Cd2AgTe2I (Cmc21) by r²SCAN → magnetic moment per atom 0.00 Bohr magnetons per atom
CuFeHfSc (P4mm) by r²SCAN → magnetic moment per atom 0.16 Bohr magnetons per atom
ZrHgS2 (P-1) by vdW-DF3-opt2 → magnetic moment per atom 0.00 Bohr magnetons per atom
Pb2Cu(PO4)2 (C2/m) by r²SCAN+U → magnetic moment per atom 0.00 Bohr magnetons per atom
CeTlGeS4 (P-1) by r²SCAN+rVV10 → magnetic moment per atom 0.14 Bohr magnetons per atom
C8H12Cu2O8P2 (P21/c) by r²SCAN+rVV10 → magnetic moment per atom 0.02 Bohr magnetons per atom
Co6PtGe4 (P3m1) by TASK → magnetic moment per atom 0.63 Bohr magnetons per atom
PbNa2O2 (Pbcn) by r²SCAN+rVV10 → magnetic moment per atom 0.00 Bohr magnetons per atom
AlPdRh2Si2 (P212121) by r²SCAN → magnetic moment per atom 0.00 Bohr magnetons per atom
PuLa3K4Te8 (R-3m) by r²SCAN+rVV10 → magnetic moment per atom 0.31 Bohr magnetons per atom
Sc7Si12 (P6/m) by PBEsol → magnetic moment per atom 0.00 Bohr magnetons per atom
GdVO4 (P2/c), on the lattice of GdTaO4 by PBEsol → magnetic moment per atom 1.17 Bohr magnetons per atom
TcTi2Sr3O9 (C2/m) by r²SCAN+U → magnetic moment per atom 0.00 Bohr magnetons per atom
PtCo2, (001) thin film, about 11 Å thick, with Rh for the outermost Co by LDA → magnetic moment per atom 1.01 Bohr magnetons per atom
WVSe3Te (P3m1) by r²SCAN+D3(BJ)+SOC → magnetic moment per atom 0.16 Bohr magnetons per atom
Y3Rb3Se4S2 (Cmcm) by r²SCAN → magnetic moment per atom 0.00 Bohr magnetons per atom
Ti6NiPd5 (C2/m) by r²SCAN → magnetic moment per atom 0.00 Bohr magnetons per atom
ordered Ag2Te0.5S2.5 (P-1) by r²SCANh → magnetic moment per atom 0.00 Bohr magnetons per atom
Bi2Mn2Ca (P21/m), (010) facet, 4.0 Å film by HSE06 (remark: not the ground state) → magnetic moment per atom 1.99 Bohr magnetons per atom
MoV2HfO6 (R3) by MS-PBEl → magnetic moment per atom 0.21 Bohr magnetons per atom
L12 Co3Ti by PBEsol+SOC → magnetic moment per atom 0.62 Bohr magnetons per atom
CoNi3Ge2 (P4mm), on the lattice of PtNi3Ge2 by PBEsol → magnetic moment per atom 0.02 Bohr magnetons per atom
OsFrF6 (R-3m) by RS-DDH → magnetic moment per atom 0.38 Bohr magnetons per atom
FeCaOS (Cmc21) by PBEsol → magnetic moment per atom 0.00 Bohr magnetons per atom
FeNi2Ge (Fm-3m) by rMGGAC → magnetic moment per atom 0.98 Bohr magnetons per atom
FeGa2Al6 (P-62m) by LDA → magnetic moment per atom 0.04 Bohr magnetons per atom
AuCu3-type UGe3 by r²SCAN → magnetic moment per atom 0.00 Bohr magnetons per atom
Li3As4O12 (P-1) by r²SCAN+rVV10 → magnetic moment per atom 0.00 Bohr magnetons per atom
Mn2AgSe4 (P2/m) by r²SCAN → magnetic moment per atom 1.00 Bohr magnetons per atom
InAgTlCl6 (C2) by r²SCAN+rVV10 → magnetic moment per atom 0.00 Bohr magnetons per atom
AlZn2Sr2 (Immm) by r²SCAN → magnetic moment per atom 0.00 Bohr magnetons per atom
Cs (Im-3m) by HSE06 → magnetic moment per atom 0.00 Bohr magnetons per atom